Calculated properties

At the G₀W₀@r²SCAN level, BaIrSi (space group P4/nmm) shows a lifetime of electrons at 2 eV by G0W0 of 3.5 fs, an inelastic mean free path of electrons at 2 eV by G0W0 of 1.0 nm, an inelastic mean free path of electrons at 5 eV by G0W0 of 0.6 nm, a lifetime of holes at 2 eV by G0W0 of 5.5 fs and an inelastic mean free path of holes at 2 eV by G0W0 of 1.63 nm.
According to G₀W₀@r²SCAN, Y3AlN2 (space group P63/mmc) has a lifetime of electrons at 2 eV by G0W0 of 4.9 fs, an inelastic mean free path of electrons at 2 eV by G0W0 of 2.2 nm and an inelastic mean free path of electrons at 5 eV by G0W0 of 0.6 nm.
At the G₀W₀@r²SCAN level, Be2GaC (space group P-3m1) shows a lifetime of electrons at 2 eV by G0W0 of 10.7 fs, an inelastic mean free path of electrons at 2 eV by G0W0 of 9.2 nm, an inelastic mean free path of electrons at 5 eV by G0W0 of 2.8 nm, a lifetime of holes at 2 eV by G0W0 of 14.7 fs and an inelastic mean free path of holes at 2 eV by G0W0 of 12.7 nm.
At the G₀W₀@r²SCAN level, Cu4S5 (space group R3m) (start: r²SCAN) shows a lifetime of electrons at 2 eV by G0W0 of 8.9 fs, an inelastic mean free path of electrons at 2 eV by G0W0 of 2.4 nm, a lifetime of holes at 2 eV by G0W0 of 2.7 fs, an inelastic mean free path of holes at 2 eV by G0W0 of 0.4 nm and an inelastic mean free path of electrons at 5 eV by G0W0 of 1.2 nm.
According to G₀W₀@r²SCAN, Sc2AlSi (space group Amm2) has a lifetime of electrons at 2 eV by G0W0 of 4.3 fs, an inelastic mean free path of electrons at 2 eV by G0W0 of 1.5 nm, an inelastic mean free path of electrons at 5 eV by G0W0 of 0.4 nm, a lifetime of holes at 2 eV by G0W0 of 3.7 fs and an inelastic mean free path of holes at 2 eV by G0W0 of 1.6 nm.